When amorphous Ge₂₀P₁₀Se₅₂Te₁₈ is calculated with r²SCAN+rVV10 (remark: a learned potential made the glass), the mean Born charge (Ge) is 2.42 e, the mean Born charge (P) is 0.92 e, the mean Born charge (Se) is -1.15 e and the mean Born charge (Te) is 0.20 e. We ran r²SCAN+rVV10 on amorphous 70.9La₂O₃–29.1HfO₂ (mol%) (remark: a learned potential made the glass) and found that its mean Born charge (Hf) is 4.69 e, its mean Born charge (La) is 4.11 e and its mean Born charge (O) is -2.65 e. We ran r²SCAN+rVV10 on amorphous 65SiO₂–18.7Al₂O₃–6.2B₂O₃–10BaO (mol%) (remark: a learned potential made the glass) and found that its mean Born charge (Al) is 2.71 e, its mean Born charge (B) is 2.14 e, its mean Born charge (Ba) is 2.60 e, its mean Born charge (O) is -1.67 e and its mean Born charge (Si) is 3.17 e. We ran r²SCAN+rVV10 on amorphous Sn65Si25In10 oxide (remark: a learned potential made the glass) and found that its mean Born charge (In) is 3.35 e, its mean Born charge (O) is -1.96 e, its mean Born charge (Si) is 3.40 e and its mean Born charge (Sn) is 4.05 e.